crystal  symmetry  system  method  remark  result
Sn2S3O12  #2  V_O, most favourable growth environment for this defect, position 2i, (x, y, z) = (0.32, 0.39, 0.86)  r2SCAN+rVV10 with HSE06 band edges  further charges may be stable; From another starting structure this defect rearranged the whole cell, so a lower form exists, its energies are upper limits, and its levels may be wrong  formation energy with Fermi level at valence band top (charge +2) -1.01 eV; formation energy with Fermi level at valence band top (charge +1) 0.00 eV; formation energy with Fermi level at valence band top (charge 0) 0.68 eV
Sr2AlNbO6  Fm-3m  Al vacancy, in the growth that favours it most  r2SCAN with HSE06 band edges  further charges may be stable  formation energy with Fermi level at valence band top (charge +1) 4.53 eV; formation energy with Fermi level at valence band top (charge 0) 5.89 eV; formation energy with Fermi level at valence band top (charge -1) 7.51 eV; formation energy with Fermi level at valence band top (charge -3) 8.98 eV
Tm3B5O12  #53  Ge_B, 4h site at (0, 0.46, 0.85), under the most favorable growth conditions for the defect  r2SCAN with HSE06 band edges  further charges may be stable  formation energy with Fermi level at valence band top (charge 0) 3.48 eV; formation energy with Fermi level at valence band top (charge -1) 7.97 eV
ordered In0.5Al0.5Sb  #122  Sn_In, optimal growth conditions for forming the defect  r2SCAN+rVV10 with HSE06 band edges  further charges may be stable  formation energy with Fermi level at valence band top (charge +1) -0.25 eV; formation energy with Fermi level at valence band top (charge -1) 2.21 eV
ZrCuKSe3  #63  V_Cu, optimal growth conditions for forming the defect  r2SCAN with HSE06 band edges  -  formation energy with Fermi level at valence band top (charge 0) 0.38 eV; formation energy with Fermi level at valence band top (charge -1) 0.38 eV
ZnTe  #216  F_Te, optimal growth conditions for forming the defect  r2SCAN+rVV10 with HSE06 band edges  -  formation energy with Fermi level at valence band top (charge +1) 0.81 eV; formation energy with Fermi level at valence band top (charge 0) 2.55 eV; formation energy with Fermi level at valence band top (charge -1) 3.31 eV
BeCu2SiSe4  #121  F_Se, optimal growth conditions for forming the defect  r2SCAN with HSE06 band edges  -  formation energy with Fermi level at valence band top (charge +1) 1.54 eV; formation energy with Fermi level at valence band top (charge -1) 2.52 eV; formation energy with Fermi level at valence band top (charge -2) 4.50 eV; formation energy with Fermi level at valence band top (charge -3) 6.58 eV
sillenite TiBi12O20  -  F_O, 8c site (0.19, 0.19, 0.19), most favorable growth conditions for this defect  r2SCAN with HSE06 band edges  -  formation energy with Fermi level at valence band top (charge +1) -1.90 eV; formation energy with Fermi level at valence band top (charge -1) 4.71 eV
V3Ba5O12F  #176  O_F, optimal growth conditions for forming the defect  r2SCAN with HSE06 band edges  -  formation energy with Fermi level at valence band top (charge 0) 1.09 eV; formation energy with Fermi level at valence band top (charge -1) 3.70 eV
chalcopyrite ZnSiAs2  I-42d  As on Zn's site, in the growth that favours it most  r2SCAN with HSE06 band edges  -  formation energy with Fermi level at valence band top (charge -3) 7.05 eV
GeSiS3  #14  Al_Si, optimal growth conditions for forming the defect  r2SCAN+rVV10 with HSE06 band edges  further charges may be stable  formation energy with Fermi level at valence band top (charge 0) 0.87 eV; formation energy with Fermi level at valence band top (charge -1) 1.51 eV
Sr7HfB6O18  #148  Si_B, optimal growth conditions for forming the defect  r2SCAN with HSE06 band edges  -  formation energy with Fermi level at valence band top (charge +1) -2.64 eV; formation energy with Fermi level at valence band top (charge 0) 2.40 eV; formation energy with Fermi level at valence band top (charge -1) 6.55 eV
LiTaO2  P63/mmc  S on O's site, in the growth that favours it most  r2SCAN with HSE06 band edges  -  formation energy with Fermi level at valence band top (charge 0) 1.79 eV; formation energy with Fermi level at valence band top (charge -1) 4.52 eV; formation energy with Fermi level at valence band top (charge -2) 7.37 eV
TaInBa2O6  #225  Pm_In, optimal growth conditions for forming the defect  r2SCAN with HSE06 band edges  further charges may be stable  formation energy with Fermi level at valence band top (charge 0) 0.43 eV; formation energy with Fermi level at valence band top (charge -4) 24.23 eV
Y2MoO12Se3  #2  F_O, most favourable growth environment for this defect, position 2i, (x, y, z) = (0.08, 0.6, 0.38)  r2SCAN with HSE06 band edges  -  formation energy with Fermi level at valence band top (charge +1) -1.57 eV; formation energy with Fermi level at valence band top (charge 0) 1.44 eV; formation energy with Fermi level at valence band top (charge -1) 4.81 eV
hexagonal perovskite Ta4Ba5O15  -  O_i, optimal growth conditions for forming the defect  r2SCAN with HSE06 band edges  -  formation energy with Fermi level at valence band top (charge -2) 9.40 eV
SrNH  Pnma  Na on Sr's site, in the growth that favours it most  r2SCAN with HSE06 band edges  further charges may be stable  formation energy with Fermi level at valence band top (charge +1) 1.88 eV; formation energy with Fermi level at valence band top (charge -1) 2.53 eV
Cs3Al2Sb3  P21/m  O on Sb's site, site 2e at 0.68 0.25 0.27, in the growth that favours it most  r2SCAN+rVV10 with HSE06 band edges  -  formation energy with Fermi level at valence band top (charge +1) 0.62 eV; formation energy with Fermi level at valence band top (charge 0) 1.83 eV; formation energy with Fermi level at valence band top (charge -1) 3.52 eV
AuAlTe2  Ibam  F on Te's site, in the growth that favours it most  r2SCAN+rVV10 with HSE06 band edges  -  formation energy with Fermi level at valence band top (charge +1) 1.56 eV; formation energy with Fermi level at valence band top (charge -1) 3.16 eV
BeZnGe2N4  #82  Be_Ge, 2b lattice site, (x, y, z) = (0, 0, 0.5), host decomposition phases as chemical reservoirs  r2SCAN with HSE06 band edges  -  formation energy with Fermi level at valence band top (charge -1) 4.65 eV; formation energy with Fermi level at valence band top (charge -2) 6.29 eV
Sr4CaO5  I4/m  La on Ca's site, in the growth that favours it most  r2SCAN with HSE06 band edges  further charges may be stable  formation energy with Fermi level at valence band top (charge +1) -4.16 eV; formation energy with Fermi level at valence band top (charge 0) 0.71 eV
Bi2MgBa2  #36  V_Ba, 4a position (0, 0.03, 0), optimal growth conditions for forming this defect  r2SCAN+rVV10 with HSE06 band edges  further charges may be stable  formation energy with Fermi level at valence band top (charge +4) 3.20 eV; formation energy with Fermi level at valence band top (charge +3) 2.58 eV; formation energy with Fermi level at valence band top (charge +2) 2.32 eV; formation energy with Fermi level at valence band top (charge +1) 2.74 eV; formation energy with Fermi level at valence band top (charge 0) 2.48 eV; formation energy with Fermi level at valence band top (charge -1) 2.55 eV
ScBiTe3  #160  V_Te, 3a position (0, 0, 0.82), optimal growth conditions for forming this defect  r2SCAN+rVV10 with HSE06 band edges  further charges may be stable  formation energy with Fermi level at valence band top (charge +2) 1.47 eV; formation energy with Fermi level at valence band top (charge +1) 2.70 eV; formation energy with Fermi level at valence band top (charge 0) 3.97 eV
Ga4AsP3  P-43m  Mn on Ga's site, in the growth that favours it most  r2SCAN with HSE06 band edges  -  formation energy with Fermi level at valence band top (charge +2) 1.74 eV; formation energy with Fermi level at valence band top (charge -1) 1.50 eV; formation energy with Fermi level at valence band top (charge -2) 4.05 eV
ilmenite-type TiZnO3  #148  Ti_i, optimal growth conditions for forming the defect  r2SCAN with HSE06 band edges  further charges may be stable  formation energy with Fermi level at valence band top (charge +3) -7.32 eV; formation energy with Fermi level at valence band top (charge +2) -4.26 eV
lapieite (NiCuSbS3)  -  Te_Sb, optimal growth conditions for forming the defect  r2SCAN with HSE06 band edges  -  formation energy with Fermi level at valence band top (charge +1) 0.24 eV; formation energy with Fermi level at valence band top (charge 0) 1.47 eV
ordered MgSnAs1.5P0.5  #5  Nd_Mg, optimal growth conditions for forming the defect  r2SCAN+rVV10 with HSE06 band edges  -  formation energy with Fermi level at valence band top (charge +1) 1.06 eV; formation energy with Fermi level at valence band top (charge 0) 2.53 eV; formation energy with Fermi level at valence band top (charge -1) 4.32 eV
Ba2TiO4  P21/c  F on O's site, site 4e at 0.28 0.01 0.57, in the growth that favours it most  r2SCAN with HSE06 band edges  further charges may be stable  formation energy with Fermi level at valence band top (charge +1) -3.25 eV; formation energy with Fermi level at valence band top (charge 0) 1.31 eV; formation energy with Fermi level at valence band top (charge -1) 6.43 eV
Ga2ZnGeN4  #121  Tm_Zn, in equilibrium with the host's decomposition products  r2SCAN with HSE06 band edges  -  formation energy with Fermi level at valence band top (charge +1) -0.26 eV; formation energy with Fermi level at valence band top (charge 0) 2.70 eV
AlCd2AgS4  #121  Fe_Al, optimal growth conditions for forming the defect  r2SCAN with HSE06 band edges  -  formation energy with Fermi level at valence band top (charge +1) 0.50 eV; formation energy with Fermi level at valence band top (charge 0) 0.38 eV; formation energy with Fermi level at valence band top (charge -1) 2.35 eV
ZrCu2Na2S4  #12  V_Cu, optimal growth conditions for forming the defect  r2SCAN with HSE06 band edges  further charges may be stable  formation energy with Fermi level at valence band top (charge -1) 0.93 eV
β-Al2Ca3N4  -  O_N, Wyckoff position 8f (0.16, 0.07, 0.58), at the chemical potential limit most favorable to the defect  r2SCAN with HSE06 band edges  -  formation energy with Fermi level at valence band top (charge +1) -1.30 eV; formation energy with Fermi level at valence band top (charge 0) 2.39 eV; formation energy with Fermi level at valence band top (charge -1) 6.88 eV